{"compound": "AgCa2MoO6", "space_group": "#12", "method": "DFT (PBEsol)", "cell volume V (Z = 2) [Å³]": 256.1, "volume per atom [Å³]": 12.80}
{"compound": "Al2B2GaP5", "space_group": "#160", "method": "PET-OMat-S (machine-learned potential)", "cell volume V (hexagonal axes, 30 atoms) [Å³]": 511.5}
{"compound": "CuHf2Ru", "space_group": "#225", "method": "r2SCAN+SOC", "cell volume (Z = 4) [Å³]": 269.7}
{"compound": "OZn", "space_group": "#156", "method": "DFT (PBEsol)", "unit cell volume [Å³]": 141.3, "number of formula units Z": 6, "volume per atom [Å³]": 11.77}
{"compound": "In3Ga4P6As", "space_group": "R3m", "method": "MACE-MPA-0 (machine-learned potential)", "cell volume V (hexagonal axes, 42 atoms) [Å³]": 999.7}
{"compound": "CSn2Te6", "space_group": "#21", "method": "DFT (PBE)", "unit cell volume [Å³]": 807.7, "number of formula units Z": 2}
{"compound": "Cu13O7", "space_group": "#2", "method": "r2SCAN+U+rVV10", "unit cell volume (Z = 2) [Å³]": 500.4}
{"compound": "BaBr2CN2Sr", "space_group": "#8", "method": "r2SCAN meta-GGA", "unit cell volume (14 atoms) [Å³]": 349.6}
{"compound": "CCo2", "space_group": "#162", "method": "DFT (PBEsol)", "unit cell volume [Å³]": 78.92, "number of atoms in the cell": 9}
{"compound": "SbSiTe3", "space_group": "R-3", "method": "r2SCAN+rVV10", "unit cell volume (hexagonal axes, 30 atoms) [Å³]": 977.4}
{"compound": "C14H10CdN6O6", "space_group": "#15", "method": "r2SCAN+rVV10", "unit cell volume (148 atoms) [Å³]": 1587}
{"compound": "Co3Fe4", "space_group": "#166", "method": "r2SCAN meta-GGA", "cell volume V (hexagonal axes) [Å³]": 240.0, "number of atoms in the cell": 21}
{"compound": "Ga3Hf4Ir", "space_group": "#25", "method": "r2SCAN meta-GGA", "unit cell volume [Å³]": 147.9, "number of atoms in the cell": 8}
{"compound": "HfTi7Si8", "space_group": "Pmmm", "method": "DFT (PBEsol)", "conventional cell volume [Å³]": 231.7, "number of formula units Z": 1, "volume per atom [Å³]": 14.48}
{"compound": "CrO6PtSb", "space_group": "#102", "method": "r2SCAN+U", "unit cell volume (18 atoms) [Å³]": 195.1, "volume per atom [Å³]": 10.84}
{"compound": "Lu2S2Te", "space_group": "#71", "method": "optB88-vdW", "unit-cell volume (10 atoms) [Å³]": 280.3, "volume per atom [Å³]": 28.03}
{"compound": "F6GeKRb", "space_group": "#156", "method": "DFT (PBE)", "unit cell volume [Å³]": 147.5, "number of formula units Z": 1, "volume per atom [Å³]": 16.39}
{"compound": "K3Cr3TaSe8", "space_group": "R-3m", "method": "r2SCAN+rVV10", "volume of the unit cell (hexagonal axes, Z = 3) [Å³]": 1105}
{"compound": "Ga8Ge", "space_group": "#69", "method": "r2SCAN meta-GGA", "unit cell volume (36 atoms) [Å³]": 653.0, "volume per atom [Å³]": 18.14}
{"compound": "Cl4CsH2Rb", "space_group": "#97", "method": "r2SCAN meta-GGA", "volume of the conventional unit cell [Å³]": 454.3, "number of formula units Z": 2}
{"compound": "CuPd2Rb2S4", "space_group": "#63", "method": "r2SCAN+rVV10", "conventional cell volume (36 atoms) [Å³]": 855.0}
{"compound": "AgNa3S2", "space_group": "#72", "method": "r2SCAN meta-GGA", "unit cell volume (24 atoms) [Å³]": 553.0}
{"compound": "FeSi", "space_group": "#191", "method": "DFT-LDA", "conventional cell volume [Å³]": 74.18, "number of formula units Z": 3}
{"compound": "Co15AgB16", "space_group": "Cm", "method": "r2SCAN meta-GGA", "unit cell volume [Å³]": 499.2, "number of formula units Z": 2}